DFT results

[r2SCAN] tetragonal SrMgPd [P4/nmm]: states at the Fermi level per eV per atom of its element (Sr 4d) = 0.35, states at the Fermi level per eV per atom of its element (Pd 4d) = 0.080
[r2SCAN+rVV10] monoclinic La6Te3SeS2 [C2/m]: states at the Fermi level per eV per atom of its element (La 5d) = 0.50, states at the Fermi level per eV per atom of its element (La 4f) = 0.11, states at the Fermi level per eV per atom of its element (Te 5s) = 0.002, states at the Fermi level per eV per atom of its element (Te 5p) = 0.046, states at the Fermi level per eV per atom of its element (Se 4p) = 0.032, states at the Fermi level per eV per atom of its element (S 3p) = 0.025
[r2SCAN] tetragonal YNi4Zn2 [I4/mmm]: states at the Fermi level per eV per atom of its element (Y 4d) = 0.45, states at the Fermi level per eV per atom of its element (Ni 3d) = 0.77, states at the Fermi level per eV per atom of its element (Zn 3d) = 0.017
[r2SCAN] Zr3Al [I4/mmm]: states at the Fermi level per eV per atom of its element (Zr 4d) = 0.97, states at the Fermi level per eV per atom of its element (Al 3p) = 0.39
[r2SCAN] hexagonal LaRu [P63/mmc]: states at the Fermi level per eV per atom of its element (La 5d) = 0.32, states at the Fermi level per eV per atom of its element (La 4f) = 0.045, states at the Fermi level per eV per atom of its element (Ru 4d) = 0.42
[r2SCAN] Zr4SnC2Te [P-6m2]: states at the Fermi level per eV per atom of its element (Zr 4d) = 0.48, states at the Fermi level per eV per atom of its element (Sn 5s) = 0.036, states at the Fermi level per eV per atom of its element (Sn 5p) = 0.35, states at the Fermi level per eV per atom of its element (C 2p) = 0.061, states at the Fermi level per eV per atom of its element (Te 5s) = 0.015, states at the Fermi level per eV per atom of its element (Te 5p) = 0.060
[r2SCAN] tetragonal LaNiRhGa2 [P4/nmm]: states at the Fermi level per eV per atom of its element (La 5d) = 0.69, states at the Fermi level per eV per atom of its element (La 4f) = 0.087, states at the Fermi level per eV per atom of its element (Ni 3d) = 0.62, states at the Fermi level per eV per atom of its element (Rh 4d) = 0.53, states at the Fermi level per eV per atom of its element (Ga 4s) = 0.060, states at the Fermi level per eV per atom of its element (Ga 4p) = 0.49
[r2SCAN] orthorhombic NiAg3Al6 [Pnnm]: states at the Fermi level per eV per atom of its element (Ni 3d) = 0.27, states at the Fermi level per eV per atom of its element (Ag 4d) = 0.039, states at the Fermi level per eV per atom of its element (Al 3p) = 0.21